Computed values

crystal, symmetry, theory, result
InGa3N2As2, P-4m2, r2SCAN, volume of the conventional unit cell (8 atoms) 139.4 Å³; volume per atom 17.42 Å³
Hg2SeTe, P3m1, MACE-MPA-0 (machine-learned potential), volume of the conventional unit cell 136.3 Å³; number of formula units Z 1; volume per atom 34.06 Å³